DFT results

Mg2HfO4 in C2/m, O vacancy, site 4i at 0.16 0 0.32 | r²SCAN with HSE06 band edges (remark: further charges may be stable) | zero-phonon line for hole capture in charge state +1: 3.09 eV | lattice relaxation energy for hole capture by the +1 charge state: 1.37 eV | avg. phonon energy (h⁺ capture at q = +1): 54 meV | lower bound on the Huang–Rhys factor S for hole capture in charge state +1: 25.5 | classical barrier for nonradiative hole capture in charge state +1: 0.54 eV | luminescence band maximum for radiative capture of a hole by the defect with charge +1: 1.72 eV
tetragonal C12H12Ag2CoN8 in P-42_1c, #114 | r²SCAN+rVV10 | phonon contribution to the Helmholtz free energy (T = 50 K): 192 meV/atom | phonon contribution to the Helmholtz free energy (T = 100 K): 191 meV/atom | phonon contribution to the Helmholtz free energy (T = 200 K): 184 meV/atom | phonon contribution to the Helmholtz free energy (T = 298 K): 174 meV/atom | phonon contribution to the Helmholtz free energy (T = 600 K): 122 meV/atom | phonon contribution to the Helmholtz free energy (T = 1000 K): 14 meV/atom
Pd6Cu2Al in Fmmm | r2SCAN meta-GGA | principal component of the electric field gradient at the copper site: -1.07 ×10²¹ V/m² | EFG asymmetry (Cu): 0.20 | modulus of the copper nuclear quadrupole coupling e²Qq/h: 5.71 MHz | highest ν_NQR(Cu): 2.87 MHz | principal component of the electric field gradient at the aluminum site: -0.51 ×10²¹ V/m² | EFG asymmetry (Al): 0.13
trigonal InSnBi in P3m1, #156 | PET-OMAD-S (machine-learned potential) | elastic tensor component C11: 67.10 GPa | elastic tensor component C12: 49.98 GPa | elastic tensor component C13: 37.87 GPa | elastic tensor component C33: 69.31 GPa | elastic tensor component C44: 0.84 GPa
monoclinic Cu2Ga2SeS3 in C2, #5 | HSE06 hybrid DFT | theoretical direct band gap: 1.93 eV [experiment: CuGaS1.5Se0.5 (alloy, I-42d): optical gap = 2.14 eV (temperature not clearly stated, probably 77 K, absorption)]
hexagonal Pt2AsTe in P-6m2, #187 | HISS | theoretical electronic band gap: 0.00 eV
orthorhombic V12Co3Ni in Pmmm, #47 | r2SCAN meta-GGA | worst-axis resistivity scaling figure of merit ρ_0 × λ: 17.6 ×10⁻¹⁶ Ω m²
hexagonal Ce2Fe12P7 in P-6, #174 | r2SCAN meta-GGA | Ce 5d projected DOS at the Fermi level (states/eV per Ce atom): 0.14 | Ce 4f projected DOS at the Fermi level (states/eV per Ce atom): 0.38 | Fe 3d projected DOS at the Fermi level (states/eV per Fe atom): 0.30 | P 3p projected DOS at the Fermi level (states/eV per P atom): 0.033
trigonal HfNb3Sn2C2 in P3m1, #156 | r2SCAN meta-GGA | shear elastic modulus: 77.6 GPa | modulus of elasticity: 201 GPa | lateral contraction ratio ν: 0.30 | theoretical density: 9.21 g/cc | bulk modulus: 165 GPa | universal anisotropy index A^U: 0.33
hexagonal Sr4Rh2CuZn in P-6m2, #187 | r²SCAN+rVV10 | bulk modulus B_0: 29 GPa
monoclinic Ca5Sb2 in C2/c, #15 | r²SCAN+rVV10 | worst-axis resistivity scaling figure of merit ρ_0 × λ: 102 ×10⁻¹⁶ Ω m² | spin polarization P of the electric current: 91 %
trigonal Mg3Cd2HgSe6 in P3m1, #156 | DFT-LDA | theoretical min. direct gap: 0.683 eV
monoclinic VNi6Pt2 in C2/m, #12 | r²SCAN + spin-orbit coupling | κ (magnetic hardness): 2.66 | BH_max limit: 27 kJ/m³ | spin part of the magnetisation: 0.37 T
orthorhombic AgInSnS4 in Imma, #74 | r2SCAN meta-GGA | root mean square displacement (RMSD) of Ag along the crystallographic a axis at 298 K: 0.123 Å | root-mean-square displacement of silver atoms along b at 298 K: 0.150 Å | u_rms,∥c(Ag, 298 K): 0.134 Å | root mean square displacement (RMSD) of In along the crystallographic a axis at 298 K: 0.112 Å | root-mean-square displacement of indium atoms along b at 298 K: 0.102 Å | u_rms,∥c(In, 298 K): 0.111 Å
monoclinic La3Mg7Pt4 in C2/m, #12 | r2SCAN meta-GGA | CIELAB lightness: 81 | CIELAB a*: 1 | CIELAB b*: 9 | CIELAB chroma C*: 9
P-6m2 NbN(10-10)/Fm-3m Ni(111) interface | r²SCAN+rVV10 | ideal work of separation (W_sep): 3.28 J/m2 | shortest film–substrate distance: 1.87 Å | work function difference (film minus the substrate): 0.53 eV
rhombohedral ZnSn4Sb5 in R3m, #160 | r²SCAN+rVV10 | Zn 3d projected DOS at the Fermi level (states/eV per Zn atom): 0.009 | Sn 5s projected DOS at the Fermi level (states/eV per Sn atom): 0.10 | Sn 5p projected DOS at the Fermi level (states/eV per Sn atom): 0.18 | Sb 5s projected DOS at the Fermi level (states/eV per Sb atom): 0.040 | Sb 5p projected DOS at the Fermi level (states/eV per Sb atom): 0.24
orthorhombic Sr3AsSb in Pmmn, #59 | HSE06 hybrid DFT | theoretical electronic band gap: 1.43 eV
RbCaTmBr6 in P-31c | r²SCAN+rVV10 | effective mass of holes in the a–b plane: 11 m_e | hole effective mass along [001]: 2.3 m_e
tetragonal CePt2Ge2 in P4/nmm, #129 | r2SCAN meta-GGA | theoretical density: 11.7 g/cc
BaCa2Au3 in Cmmm | r2SCAN meta-GGA | absorptive part of the interband relative permittivity at 3 eV: 7.7 | absorptive part of the interband relative permittivity at 5 eV: 5.6
orthorhombic CdGa2O4 in Pnma, #62 | r2SCAN meta-GGA | cell volume per atom: 10.2 A^3/atom
orthorhombic Sb(SH)S in Pnma, #62 | r²SCAN+rVV10 | energy above the convex hull: 0.0 meV/atom | cohesion energy: 3.10 eV atom⁻¹ | theoretical density: 3.84 g/cc | SOC-corrected formation energy: -0.272 eV atom⁻¹
monoclinic Ba3Zn2In2 in C2/m, #12 | r2SCAN meta-GGA | bulk modulus B_0: 25 GPa